With DFT (PBEsol), we obtain for F6 K2 La1 Na1 [#127] a ΔE relative to the I4/m configuration of 35.52 meV atom⁻¹.